First-principles data

[DFT-r2SCAN] TlScO2 (P63/mmc, no. 194): volume of the unit cell = 116.4 Å³, number of formula units Z = 2
[HSE06+D3(BJ)] BiH3 (Ama2, no. 40): volume of the unit cell (16 atoms) = 266.5 Å³
[SevenNet-0 (machine-learned potential)] aluminum vanadate (P-421m, no. 113): volume of the unit cell (Z = 2) = 118.9 Å³
[DFT-r2SCAN] In3As2Sb (P31m, no. 157): volume of the unit cell = 368.0 Å³, number of formula units Z = 2
[r2SCAN+rVV10] ZnBiAs (P1, no. 1): volume of the unit cell = 148.4 Å³, number of atoms in the cell = 6
[PET-OMat-S (machine-learned potential)] Cr4Rh4Ni5 (I4/m): volume of the unit cell (26 atoms) = 320.8 Å³
[DFT-PBE] Zr2Co2In (P4/mbm): volume of the unit cell = 171.0 Å³, number of atoms in the cell = 10
[SevenNet-l3i5 (machine-learned potential)] AlTaO4 (P-4m2): volume of the unit cell (6 atoms) = 60.36 Å³
[DFT-r2SCAN] potassium molybdate (C2/m, no. 12): volume of the unit cell = 506.9 Å³, number of atoms in the cell = 28, volume per atom = 18.10 Å³
[DFT-r2SCAN] Fe2CoGe (F-43m, no. 216): volume of the unit cell = 184.0 Å³, number of atoms in the cell = 16
[DFT-PBE] Mg4TbNi (P-62m, no. 189): volume of the unit cell (18 atoms) = 383.8 Å³
[r2SCAN+rVV10] CaPtBi (F-43m, no. 216): volume of the unit cell = 303.4 Å³, number of formula units Z = 4, volume per atom = 25.28 Å³
[PBE+D3(BJ)] TaW3Se5Te3 (Pm, no. 6): volume of the unit cell (12 atoms) = 261.4 Å³
[DFT-r2SCAN] In4P3As (P3m1): volume of the unit cell = 211.3 Å³, number of atoms in the cell = 8, volume per atom = 26.42 Å³
[CHGNet 0.3.0 (machine-learned potential)] VTaO4 (R-3m, no. 166): volume of the unit cell (hexagonal axes) = 182.8 Å³, number of atoms in the cell = 18
[MACE-MPA-0 (machine-learned potential)] CsCuO (Cmcm, no. 63): volume of the unit cell (Z = 4) = 316.8 Å³, volume per atom = 26.40 Å³
[DFT (LDA)] BaPdZn (P63/mmc, no. 194): volume of the unit cell (Z = 2) = 146.6 Å³
[LAK] α-cadmium sulfate (Pmn21, no. 31): volume of the unit cell = 148.9 Å³, number of atoms in the cell = 12
[DFT-r2SCAN] Sc11Nb3O24 (P1): volume of the unit cell (Z = 1) = 431.7 Å³
[SevenNet-0+D3(BJ) (machine-learned potential)] BeCuGaSe3 (Cm, no. 8): volume of the unit cell = 239.4 Å³, number of formula units Z = 2
[r2SCAN+rVV10] LaAs2 (P21/c): volume of the unit cell = 301.0 Å³, number of atoms in the cell = 12, volume per atom = 25.08 Å³
[DFT-r2SCAN] InGa5AsP5 (P3m1, no. 156): volume of the unit cell (12 atoms) = 257.9 Å³
[DFT-r2SCAN] NbICl (F-43m, no. 216): volume of the unit cell = 1219 Å³, number of atoms in the cell = 48
[PBEsol+D3(BJ)] alpha-PbO2-type germanium dioxide: volume of the unit cell = 110.2 Å³, number of atoms in the cell = 12, volume per atom = 9.187 Å³
[DFT-PBEsol] Sr2Pb2Ge2Sb3As (Cm, no. 8): volume of the unit cell = 587.9 Å³, number of atoms in the cell = 20
[DFT-r2SCAN] yttrium borate (Cmcm, no. 63): volume of the unit cell = 654.6 Å³, number of atoms in the cell = 60
[DFT-r2SCAN] Ti4NO (I41md): volume of the unit cell (24 atoms) = 293.5 Å³
[DFT-PBE] LiBaNbO4 (I-4, no. 82): volume of the unit cell = 237.9 Å³, number of atoms in the cell = 14
[r2SCAN+rVV10] Sb2SiS6 (C2, no. 5): volume of the unit cell (Z = 2) = 476.8 Å³
[r2SCAN+D3(BJ)] cubic perovskite cesium lead fluoride: volume of the unit cell (Z = 1) = 109.6 Å³, volume per atom = 21.92 Å³
[DFT (LDA)] BaAl (Imma, no. 74): volume of the unit cell (Z = 4) = 244.0 Å³
[DFT-r2SCAN] GeSi3O8 (P3221, no. 154): volume of the unit cell = 461.9 Å³, number of formula units Z = 3, volume per atom = 12.83 Å³